- Ba₃Pt₈Sn (space group R3m): r2SCAN interband ε2 (0.5 eV) 51, interband ε2 (0.75 eV) 33, interband ε2 (1 eV) 22, interband ε2 (1.25 eV) 22, interband ε2 (1.5 eV) 21, interband ε2 (2 eV) 21
- La₂MnAl₃ (space group R3̄m): r2SCAN magnetisation 0.33 T, spin polarisation at Fermi level 13 %
- Sc₅Cu₂ (space group C2/c): r2SCAN field gradient Vzz (Cu) -1.97 ×10²¹ V/m², field gradient's asymmetry (Cu) 0.33, quadrupole coupling size (Cu) 10.5 MHz, highest NQR line (Cu) 5.34 MHz
- RuBi4I2 (space group I4/m): r²SCAN+rVV10 bulk over shear modulus 2.14, longitudinal sound speed 1.91 km/s, transverse sound speed 1.02 km/s, mean sound speed 1.14 km/s, Debye temperature 105 K, minimum lattice thermal conductivity 0.21 W/(m K)
- Y₅Pb₂O₁₂ (space group C2/m): BEEF-vdW volume 14.7 Å³ per atom
- SnO₂(100)/KAlF₄(001) stack: r²SCAN+rVV10 with HSE06 band edges valence offset (film less substrate) -1.24 eV, conduction offset (film less substrate) -8.08 eV
- a-Ge₁₅.₇Te₁₇.₇O₆₆.₇: r²SCAN+rVV10 (remark: a learned potential made the glass) density 4.950 g/cm³, Young's modulus 50.290 GPa, mean coordination of the cations 4.196, mean bond length 1.868 Å, formation energy -1.375 eV/atom
- CsYCdTe₃ (space group Cmcm): r²SCAN+rVV10 mean Bader basin volume (Cs) 39.3 Å³, mean Bader basin volume (Y) 16.6 Å³, mean Bader basin volume (Cd) 22.2 Å³, mean Bader basin volume (Te) 47.9 Å³